RuNi8 (I4/mmm) was studied in HSE06 hybrid DFT, where its magnetic moment per formula unit equals 9.01 μB.
Within r2SCAN+U, Ag3In2V3O12 (silver indium vanadium oxide) (Ia-3d) is found to have a magnetic moment per formula unit of 0.00 μB.
Ca2Ti3N5 (calcium titanium nitride) (R-3m) was studied in r2SCAN meta-GGA, where its magnetic moment per formula unit equals 0.00 μB.
Within SCAN, V6O13 (hexavanadium tridecaoxide) (C2/m) is found to have a magnetic moment per formula unit of 4.00 μB.
Within r2SCAN meta-GGA, TiCoPt (P4/nmm) (remark: the magnetic order is undecided) is found to have a magnetic moment per formula unit of 1.54 μB.
BaPdAs2 (barium palladium arsenide) (Cmcm) was studied in r2SCAN+rVV10, where its magnetic moment per formula unit equals 0.00 μB.
Within HSE06 hybrid DFT, PbB4O7 (lead tetraborate) (Pmn21) is found to have a magnetic moment per formula unit of 0.00 μB.
Within r2SCAN+U, KFePdF6 (potassium iron palladium fluoride) (F-43m) is found to have a magnetic moment per formula unit of 3.00 μB.